Sr3MgSe4 in No. 221 | rev-vdW-DF2 | unit cell volume (Z = 1): 233.0 Å³ | volume per atom: 29.13 Å³
In3PAs2 in No. 25 | GGA-PBEsol | unit cell volume: 326.9 Å³ | number of formula units Z: 2
SrCaSn in No. 62 | r²SCAN | unit cell volume: 420.0 Å³ | number of formula units Z: 4
zinc tin nitride in No. 156 | r²SCAN | unit cell volume: 48.80 Å³ | number of atoms in the cell: 4 | volume per atom: 12.20 Å³
Hg2Cd4Se3Te3 in P3m1 | GGA-PBEsol | unit cell volume (12 atoms): 376.3 Å³ | volume per atom: 31.36 Å³
K3MoCl5 in Cmcm | r2SCAN+U+rVV10 | unit cell volume (Z = 4): 960.5 Å³
rhenium in No. 194 | MS0 | unit cell volume (4 atoms): 57.46 Å³
Ba2LaNbO6 in No. 12 | vdW-DF2 | unit cell volume: 344.7 Å³ | number of atoms in the cell: 20
BaCaPt in No. 62 | LDA | unit cell volume (12 atoms): 336.2 Å³ | volume per atom: 28.02 Å³
tetragonal strontium zirconium oxide in No. 140 | GGA-PBE | unit cell volume (Z = 4): 283.8 Å³ | volume per atom: 14.19 Å³
iron(IV) fluoride in No. 148 | r2SCAN+U | unit cell volume (hexagonal axes): 675.0 Å³ | number of atoms in the cell: 45 | volume per atom: 15.00 Å³
NiRu in No. 221 | GGA-PBEsol | unit cell volume (2 atoms): 23.84 Å³